Sc3Co4Zn in R-3m by PBEsol => volume of the conventional unit cell (hexagonal axes, Z = 3) 326.2 Å³
BaSrTc2O6 in P4/mmm by HSE06 => volume of the conventional unit cell 126.5 Å³, number of atoms in the cell 10, volume per atom 12.65 Å³
W3TiSi2 in P1, triclinic by r2SCAN => volume of the conventional unit cell 174.6 Å³, number of formula units Z 2
α′-Ag3In in Pm-3m by r2SCAN => volume of the conventional unit cell 73.42 Å³, number of formula units Z 1